Hf2Pd3Rh3 (Pmmm); r2SCAN; magnetic moment per atom: 0.13 Bohr magnetons per atom
Ba2FeTaO6 (P4/mmm), P4/mmm order with 67% unlike pairs; r2SCAN (remark: not the ground state); magnetic moment per atom: 0.50 Bohr magnetons per atom